Simulation summary

Nb1 Pd2 Ru1 (No. 123)
functional: r2SCAN
intensity reflection coefficient at 450 nm: 64 %
intensity reflection coefficient at 550 nm: 65 %
intensity reflection coefficient at 633 nm: 66 %
intensity reflection coefficient at 650 nm: 66 %

As3 La6 Se2 Te1 (No. 12)
functional: r²SCAN+rVV10
intensity reflection coefficient at 450 nm: 28 %
intensity reflection coefficient at 550 nm: 26 %
intensity reflection coefficient at 633 nm: 18 %
intensity reflection coefficient at 650 nm: 17 %

Cu1 Hf1 Zn2 (No. 216)
functional: r2SCAN
intensity reflection coefficient at 450 nm: 40 %
intensity reflection coefficient at 550 nm: 48 %
intensity reflection coefficient at 633 nm: 56 %
intensity reflection coefficient at 650 nm: 56 %

Ir1 Li1 Pt2 (No. 65)
functional: r2SCAN
intensity reflection coefficient at 450 nm: 69 %
intensity reflection coefficient at 550 nm: 75 %
intensity reflection coefficient at 633 nm: 76 %
intensity reflection coefficient at 650 nm: 77 %